| crystal | symmetry | system | theory | result |
|---|---|---|---|---|
| hexagonal TiAgAl₂ | P6̄m2, hexagonal | - | DFT-PBEsol | volume 16.1 Å³ per atom |
| tetragonal Fe₂OBr | P4/mmm, tetragonal | transition: Néel | PBE force theorem, Monte Carlo | Néel temperature by the force theorem 543 K |
| tetragonal CsCuF₄ | P4/mmm, tetragonal | NM calculation | r2SCAN+rVV10 | density 4.91 g/cm³; cohesive energy 3.61 eV/atom; states at Fermi level 0.219 per eV per atom |
| tetragonal KTcO₂F | P4/mmm, tetragonal | - | r2SCAN+rVV10 | largest atomic moment 1.30 μB; magnetisation 0.00 T; size of the spin polarisation at Fermi level 0.0 %; lead of parallel spins over the best other order -217.5 meV per magnetic atom |
| rhombohedral ordered GeTe₀.₈Se₀.₂ | R3m, rhombohedral | - | r2SCAN+D4 | net magnetic moment 0.00 μB per atom |
| β-thorium diarsenide | - | - | DFT (LDA) | net magnetic moment 0.00 μB per atom |
| tetragonal NaAlSi | P4/nmm, tetragonal | - | DFT-PBEsol | density of states within about 0.2 eV of the Fermi level 0.145 states/eV per atom; shear modulus (Hill average) 20.57 GPa; Young's modulus (Hill average) 53.18 GPa; elastic constant C11 72.07 GPa; elastic constant C12 50.33 GPa; elastic constant C13 20.02 GPa |
| trigonal Pb₃Se₂Te | P3̄m1, trigonal | - | DFT (r2SCAN) | volume 31.0 Å³ per atom |